DFT results

[r²SCAN+rVV10] RbCuScCl6 (C2): electron effective mass mn* (density of states) = 5.4 m_e, effective density of states at the conduction band edge at 300 K = 3.2e+20 cm^-3, energy separation to the next conduction band of the same spin = 2.55 eV, absolute energy difference between the majority- and minority-spin conduction band edges = 2.64 eV, valence-band hole effective mass = 16 m_e, m*_DOS,h = 14 m_e